Simulation summary

Q: What does r2SCAN+rVV10 give for RbBe2F5 in R3?
A: The calculated density is 3.04 g/cm³, the E$_{hull}$ (compound itself excluded from the hull) is 23 meV per atom and the cohesive energy E$_c$ is 5.07 eV atom⁻¹.

Q: What does r²SCAN give for CsCuHfTe$_2$Se in Cmcm?
A: The calculated density is 6.49 g/cm³ and the cohesive energy E$_c$ is 4.05 eV atom⁻¹.

Task: estimate the r²SCAN result for lithium zinc antimonide in F-43m.
Answer: calculated density 5.28 g/cm³, E$_{hull}$ (compound itself excluded from the hull) -48 meV per atom and cohesive energy E$_c$ 2.32 eV atom⁻¹
When LiZnSb (GaGeLi type, P63mc) is measured, the density is 5.222 g/cm³.

Task: estimate the r²SCAN result for SrRhAl$_4$Si$_2$ in P4/mmm.
Answer: calculated density 4.01 g/cm³, E$_{hull}$ (compound itself excluded from the hull) -26 meV per atom, cohesive energy E$_c$ 4.45 eV atom⁻¹ and N(E$_F$) 0.20 per eV per atom

Q: What does PBE give for CsBi in P4$_1$?
A: The calculated density is 4.61 g/cm³, the E$_{hull}$ (compound itself excluded from the hull) is 41 meV per atom and the cohesive energy E$_c$ is 1.98 eV atom⁻¹.

Task: estimate the r²SCAN result for LiPaO$_3$ in Pm-3m.
Answer: calculated density 5.89 g/cm³ and cohesive energy E$_c$ 6.40 eV atom⁻¹

Task: estimate the r²SCAN result for Y$_2$Rh$_3$Si$_5$ in Ibam.
Answer: calculated density 6.38 g/cm³, E$_{hull}$ (compound itself excluded from the hull) -27 meV per atom, cohesive energy E$_c$ 5.82 eV atom⁻¹ and N(E$_F$) 0.38 per eV per atom

Task: estimate the optB86b-vdW result for PaSnN$_3$ in R3c.
Answer: calculated density 9.20 g/cm³ and E$_{hull}$ (compound itself excluded from the hull) 202 meV per atom

Q: What does r²SCAN give for ReGaGe in I4mm?
A: The calculated density is 12.62 g/cm³ and the cohesive energy E$_c$ is 4.79 eV atom⁻¹.

Q: What does PBE give for LaAl in Pm-3m?
A: The calculated density is 5.00 g/cm³, the E$_{hull}$ (compound itself excluded from the hull) is 59 meV per atom, the cohesive energy E$_c$ is 4.18 eV atom⁻¹ and the N(E$_F$) is 0.33 per eV per atom.
In experiments on LaAl (Cmcm), the density is 5.145 g/cm³ (X-ray density).

Q: What does r²SCAN give for BaPd$_4$Ge$_4$ in I422?
A: The calculated density is 7.77 g/cm³, the E$_{hull}$ (compound itself excluded from the hull) is 94 meV per atom, the cohesive energy E$_c$ is 4.26 eV atom⁻¹ and the N(E$_F$) is 0.27 per eV per atom.

Task: estimate the r2SCAN+rVV10 result for Si$_4$(OH)$_5$F$_{11}$ in P1.
Answer: calculated density 3.27 g/cm³ and cohesive energy E$_c$ 4.85 eV atom⁻¹

Task: estimate the r²SCAN result for potassium orthovanadate in I-42m.
Answer: calculated density 2.40 g/cm³ and cohesive energy E$_c$ 4.62 eV atom⁻¹

Q: What does r2SCAN+rVV10 give for anticotunnite cesium sulfide?
A: The calculated density is 4.23 g/cm³, the E$_{hull}$ (compound itself excluded from the hull) is -170 meV per atom and the cohesive energy E$_c$ is 2.82 eV atom⁻¹.
When Cs2S (Pnma) is measured, the density is 4.19 g/cm³ (direct density measurement) and the cohesive energy is 2.74 eV per atom (heats of formation).

Task: estimate the r²SCAN result for GdZr$_4$C$_5$ in P4/nmm.
Answer: calculated density 7.04 g/cm³, E$_{hull}$ (compound itself excluded from the hull) 110 meV per atom, cohesive energy E$_c$ 7.25 eV atom⁻¹ and N(E$_F$) 0.32 per eV per atom

Q: What does r²SCAN give for SrZn2P2 in P-3m1?
A: The calculated density is 4.55 g/cm³, the E$_{hull}$ (compound itself excluded from the hull) is -98 meV per atom and the cohesive energy E$_c$ is 3.14 eV atom⁻¹.

Task: estimate the PBE result for LiTiNiAl in I-4m2.
Answer: calculated density 4.42 g/cm³ and cohesive energy E$_c$ 4.17 eV atom⁻¹

Task: estimate the r2SCAN+rVV10 result for Hg2UO4 in Cmmm.
Answer: calculated density 8.69 g/cm³, E$_{hull}$ (compound itself excluded from the hull) 66 meV per atom and cohesive energy E$_c$ 4.62 eV atom⁻¹

Q: What does r2SCAN+U give for NaFe$_2$O$_4$ in P-1?
A: The calculated density is 3.94 g/cm³.

Task: estimate the PBE result for Na$_3$BN$_2$ in P4$_2$/mnm.
Answer: calculated density 2.09 g/cm³ and cohesive energy E$_c$ 3.82 eV atom⁻¹
As measured, Na3BN2 (monoclinic, P21/c) has a density of 2.15 g/cm³ (X-ray density from lattice parameters).

Q: What does r²SCAN give for Li$_2$SnTeO$_6$ in Pnn2?
A: The calculated density is 5.41 g/cm³, the E$_{hull}$ (compound itself excluded from the hull) is -10 meV per atom and the cohesive energy E$_c$ is 4.32 eV atom⁻¹.

Task: estimate the r²SCAN result for Na$_2$LiBiO$_4$ in P2/c.
Answer: calculated density 5.65 g/cm³, E$_{hull}$ (compound itself excluded from the hull) 5 meV per atom and cohesive energy E$_c$ 3.74 eV atom⁻¹

Task: estimate the r²SCAN result for Ba3(BO3)P in P63/mmc.
Answer: calculated density 4.65 g/cm³, E$_{hull}$ (compound itself excluded from the hull) -34 meV per atom and cohesive energy E$_c$ 5.53 eV atom⁻¹

Q: What does r2SCAN+rVV10 give for NaMgSb in P4/nmm?
A: The calculated density is 3.46 g/cm³, the E$_{hull}$ (compound itself excluded from the hull) is -121 meV per atom and the cohesive energy E$_c$ is 2.56 eV atom⁻¹.